With DFT (PBEsol), we obtain for HfO2 (space group Pca21) a cell volume (12 atoms) of 130.6 Å³.
With MACE-MPA-0 (machine-learned potential), we obtain for Sc5Sb4S (space group Immm) a cell volume (20 atoms) of 482.3 Å³.
Calculations on CsTaWO₆ (space group Cm) with r2SCAN meta-GGA yield a cell volume (18 atoms) of 290.7 Å³.
With PET-MAD-S 1.6+D3(BJ) (machine-learned potential), we obtain for ordered HfS₀.₅Se₁.₅ (space group P3m1) a cell volume (6 atoms) of 146.0 Å³.
With r2SCAN meta-GGA, we obtain for Sc₄Pd₂CuAl (space group R3̄m) a cell volume (hexagonal axes) of 434.4 Å³ and a number of atoms in the cell of 24.
Calculations on YSc₄N₅ (space group R3̄m) with DFT (PBE) yield a cell volume (hexagonal axes) of 365.0 Å³ and a number of formula units Z of 3.
With r2SCAN+rVV10, we obtain for K₃GaSe₃ (space group P2₁/c) a cell volume (Z = 4) of 849.2 Å³ and a volume per atom of 30.33 Å³.
Calculations on BaPbTa2S6 (space group P4/mmm) with r2SCAN meta-GGA yield a cell volume of 226.1 Å³ and a number of atoms in the cell of 10.